First-principles data

formula	space group	method	single-crystal elastic constant C44 [GPa]	Poisson's ratio (Voigt–Reuss–Hill average)	polycrystalline longitudinal sound velocity [km/s]	polycrystalline transverse sound velocity [km/s]	Debye temperature from elastic constants [K]
tetragonal GaInMgTe$_{4}$	#82	MACE-MPA-0 (machine-learned potential)	20.18	0.276	3.067	1.706	173.1